Computed values

We ran r2SCAN on monoclinic PtMg11La [C2/m] and found that its stiffness coefficient c44 is 45.3 GPa, its stiffness coefficient c55 is 30.1 GPa, its stiffness coefficient c66 is 17.8 GPa, its stiffness coefficient c15 is 2.8 GPa, its stiffness coefficient c25 is -6.6 GPa and its stiffness coefficient c35 is 0.4 GPa.
We ran r2SCAN on orthorhombic GaLi2NaSb2 [Pmc21] and found that its atomic volume is 23 Å³ per atom.
We ran HSE06 on a phosphorus-on-silicon substitution in tetragonal HfSiO4 (hafnium orthosilicate) [I41/amd] and found that its metastable charge-state transition level (1+/0) referenced to the VBM is 6.67 eV, its metastable charge-state transition level (1+/0) under the CBM is 0.57 eV, its metastable charge-state transition level (0/1−) referenced to the VBM is 4.78 eV, its metastable charge-state transition level (0/1−) under the CBM is 2.46 eV, its metastable charge-state transition level (1−/2−) referenced to the VBM is 7.18 eV and its metastable charge-state transition level (1−/2−) under the CBM is 0.06 eV.
We ran r2SCAN on monoclinic K2O2F2 [P21/c] and found that its atomic volume is 19 Å³ per atom.
We ran r2SCAN+rVV10 on cubic BiLiCs2Br6 [Fm-3m] and found that its ratio of bulk modulus to shear modulus is 1.86, its longitudinal wave speed c_L is 2.82 km s⁻¹, its shear sound velocity is 1.58 km s⁻¹, its average sound speed v_avg is 1.76 km s⁻¹, its Debye temp. is 161 K and its glass limit of κ_lat is 0.32 W/m·K.
When orthorhombic TiSi3C4 [Amm2] is calculated with MACE-MPA-0 (machine-learned potential) (remark: without LO-TO splitting), the top zone-centre optical mode is 681 cm⁻¹.
We ran r2SCAN+rVV10 with HSE06 band edges on the orthorhombic LaYO3(100)/tetragonal AgAlS2(101) interface and found that its barrier height for holes going from LaYO3 to AgAlS2 is -1.54 eV and its barrier height for electrons going from AgAlS2 to LaYO3 is 1.63 eV.
When tetragonal PbRaBr4 [P4/mmm] is calculated with r2SCAN + spin-orbit coupling, the valence-band spin splitting is 0.00 meV, the valence-band linear Rashba/Dresselhaus spin-splitting coefficient is 0.00 eV Å, the spin splitting of the conduction band is 0.00 meV and the coefficient α of the linear-in-k spin splitting in the conduction band is 0.00 eV Å.